compound & space group & method & K0 [GPa] \\
\hline
tetragonal MgCuP & P4/nmm & PBEsol & 101 \\
Mo6AlGe & Pm-3 & r²SCAN & 246 \\
C14H10Li2O6 & P21/c & r2SCAN+rVV10 & 24 \\
ZnBeTe2 & P-4m2 & r²SCAN & 54 \\